DFT results

Crystal	Symmetry	Functional	Result
cubic NaLi₃O₂ (sodium lithium oxide)	Pn3̄m, No. 224	DFT (LDA)	volume of the conventional unit cell 113.4 Å³; number of formula units Z 2; volume per atom 9.452 Å³
hexagonal ZrWSi (zirconium tungsten silicide)	P6̄2m, No. 189	DFT-r2SCAN	volume of the conventional unit cell (9 atoms) 150.7 Å³; volume per atom 16.75 Å³